Ru3Sr2O10 in P1 by DFT (r2SCAN) => cell volume (15 atoms) 227.1 Å³
HfTiPb2O6 in P4/mmm by DFT (PBEsol) => unit cell volume 131.1 Å³, number of formula units Z 1
Cu2O in Pn-3m by DFT (LDA) => cell volume (Z = 2) 72.51 Å³
TiSc2N3 in Immm by HSE12s => cell volume 125.2 Å³, number of atoms in the cell 12, volume per atom 10.44 Å³
ThZn2BaO5 in P4/mmm by DFT (r2SCAN) => conventional cell volume (9 atoms) 123.6 Å³
HAsO2 (metaarsenous acid) in Pna21 by r2SCAN+rVV10 => volume of the conventional unit cell (16 atoms) 197.3 Å³
HgCdMgO3 in Cm by DFT (r2SCAN) => cell volume V (24 atoms) 361.3 Å³
alpha-quartz SiO2 in P3121 by DFT (PBE) => unit cell volume 120.4 Å³, number of formula units Z 3
NdOSe in Cmce by r2SCAN+D4 => unit-cell volume (Z = 8) 474.5 Å³, volume per atom 19.77 Å³
body-centered cubic lithium by MEAM (force field) => volume of the conventional unit cell (2 atoms) 44.06 Å³
ordered Hf0.5Ti0.5O2 in P21/m by MACE-MPA-0 (machine-learned potential) (remark: doubtful) => unit cell volume (12 atoms) 230.3 Å³
Mn3Cu2Te4 in Pbcn by DFT (r2SCAN) => unit cell volume 898.2 Å³, number of formula units Z 4
Mg3InC in Pm-3m by DFT (PBE) => cell volume V 94.72 Å³, number of atoms in the cell 5, volume per atom 18.94 Å³
Np2RbF8 in C2/m by r2SCAN+U => unit cell volume 348.3 Å³, number of atoms in the cell 22
Ru2SrSiP in I4mm by LAK => volume of the conventional unit cell (10 atoms) 185.3 Å³
TiBe2CsF8 in P-1 by r2SCAN+U => volume of the conventional unit cell (Z = 1) 182.0 Å³
Gd2NpO6 in Immm by r2SCAN+U => cell volume V 232.0 Å³, number of formula units Z 2, volume per atom 12.89 Å³
Pd8Ge in I4/mmm by HSE12 => cell volume 265.4 Å³, number of atoms in the cell 18, volume per atom 14.75 Å³
InAu3 in Pmmn by mBEEF => unit-cell volume 143.1 Å³, number of formula units Z 2
La3TiO6 in F-43m by r2SCAN+U => volume of the conventional unit cell (80 atoms) 1598 Å³, volume per atom 19.98 Å³
SrBaCl4 in P-6 by r2SCAN+rVV10 => conventional cell volume 481.5 Å³, number of formula units Z 3
PtNb5 in P-1 by DFT (PBEsol) => cell volume V 102.5 Å³, number of formula units Z 1
Nb2V3Al in R-3m by r2SCAN+SOC => unit cell volume (hexagonal axes) 273.7 Å³, number of formula units Z 3, volume per atom 15.21 Å³
NiAs2 (nickel diarsenide) in Pbca by DFT (r2SCAN) => conventional cell volume (Z = 8) 384.7 Å³